First-principles data

With DFT (r2SCAN), we obtain for Ta2GaC [R-3m] (remark: metallic, and in good metals electrons carry most of the heat) an electronic thermal conductivity LσT at room temperature (Wiedemann–Franz) of 23 W/mK, a Pugh's ratio B/G of 2.93, a longitudinal wave speed cL of 4.70 km s⁻¹, a shear wave velocity of 2.28 km s⁻¹, an average elastic wave velocity vm of 2.56 km s⁻¹, a Debye temperature of 313 K and a theoretical minimum κL of 0.87 W/mK.